First-principles data

Within r²SCAN+SOC, holes in FeB-type HfSi (Pnma) (remark: The undoped crystal's own electrons and holes change the coefficient by 10 μV/K or more up to 10²¹ per cm³ at 300 K, up to 10²¹ at 600 K and up to 10²¹ at 900 K, and the second set's often at heavier doping and lower temperature too. Those values, of which some even have their sign reversed, hang on the overlap, and on giving electrons and holes the same relaxation time. HSE06 gives these bands no gap) is found to have a maximum PF/τ at 300 K of 0.047 ×10¹⁰ W/(m K² s) and a maximum PF/τ at 600 K of 0.051 ×10¹⁰ W/(m K² s).
Holes in rhombohedral BiGa3(BO3)4 (R32) was studied in r²SCAN+SOC, where its maximum PF/τ at 300 K equals 11 ×10¹⁰ W/(m K² s), its maximum PF/τ at 600 K equals 21 ×10¹⁰ W/(m K² s) and its maximum PF/τ at 900 K equals 27 ×10¹⁰ W/(m K² s).
Within r²SCAN+SOC, holes in rhombohedral MgCN2 (R-3m) is found to have a maximum PF/τ at 300 K of 15 ×10¹⁰ W/(m K² s), a maximum PF/τ at 600 K of 43 ×10¹⁰ W/(m K² s) and a maximum PF/τ at 900 K of 71 ×10¹⁰ W/(m K² s).
Within HSE06+SOC, electrons in In6TeO12 (R-3) is found to have a maximum PF/τ at 300 K of 2.0 ×10¹⁰ W/(m K² s), a maximum PF/τ at 600 K of 5.4 ×10¹⁰ W/(m K² s) and a maximum PF/τ at 900 K of 9.8 ×10¹⁰ W/(m K² s).
Within r²SCAN+SOC, electrons in Sn(PF6)F (P1) is found to have a maximum PF/τ at 300 K of 6.5 ×10¹⁰ W/(m K² s), a maximum PF/τ at 600 K of 15 ×10¹⁰ W/(m K² s) and a maximum PF/τ at 900 K of 19 ×10¹⁰ W/(m K² s).
N-type carriers in hexagonal YRh3Si2 (P6/mmm) was studied in HSE06+SOC, where its maximum PF/τ at 300 K equals 1.8 ×10¹⁰ W/(m K² s), its maximum PF/τ at 600 K equals 3.3 ×10¹⁰ W/(m K² s) and its maximum PF/τ at 900 K equals 4.3 ×10¹⁰ W/(m K² s).
Within r²SCAN+SOC, n-type carriers in tetragonal Ca4Bi2O (I4/mmm) (remark: The undoped crystal's own electrons and holes change the coefficient by 10 μV/K or more up to 10¹⁸ per cm³ at 900 K, and the second set's often at heavier doping and lower temperature too. Those values hang on the gap, and on giving electrons and holes the same relaxation time. r2SCAN usually makes a gap too narrow. HSE06 gives these bands a gap of 0.87 eV) is found to have a (PF/τ)_max (300 K, abs(S) ≥ 100 μV/K) of 2.7 ×10¹⁰ W/(m K² s), a (PF/τ)_max (600 K, abs(S) ≥ 100 μV/K) of 8.2 ×10¹⁰ W/(m K² s) and a (PF/τ)_max (900 K, abs(S) ≥ 100 μV/K) of 23 ×10¹⁰ W/(m K² s).
Within r²SCAN+SOC, electrons in K2TiHF7 (P21/m) (remark: The electrons are so heavy that they may hop rather than move in bands, which the calculation assumes) is found to have a maximum PF/τ at 600 K of 1.3 ×10¹⁰ W/(m K² s) and a maximum PF/τ at 900 K of 1.0 ×10¹⁰ W/(m K² s).
Within r²SCAN+SOC, holes in trigonal InGaTeO6 (P-31c) (remark: The holes are so heavy that they may hop rather than move in bands, which the calculation assumes) is found to have a maximum PF/τ at 300 K of 20 ×10¹⁰ W/(m K² s) and a maximum PF/τ at 600 K of 29 ×10¹⁰ W/(m K² s).
Within HSE06+SOC, electrons in delta′-SrSiO3 (P21/c) is found to have a maximum PF/τ at 300 K of 2.7 ×10¹⁰ W/(m K² s), a maximum PF/τ at 600 K of 7.7 ×10¹⁰ W/(m K² s) and a maximum PF/τ at 900 K of 14 ×10¹⁰ W/(m K² s).
N-type carriers in monoclinic SrNb2V2O11 (Cm) was studied in HSE06+SOC, where its maximum PF/τ at 300 K equals 9.4 ×10¹⁰ W/(m K² s), its maximum PF/τ at 600 K equals 29 ×10¹⁰ W/(m K² s) and its maximum PF/τ at 900 K equals 42 ×10¹⁰ W/(m K² s).
Within r²SCAN+SOC, holes in laurionite-type Ba(OH)Cl is found to have a maximum PF/τ at 300 K of 20 ×10¹⁰ W/(m K² s), a maximum PF/τ at 600 K of 23 ×10¹⁰ W/(m K² s) and a maximum PF/τ at 900 K of 21 ×10¹⁰ W/(m K² s).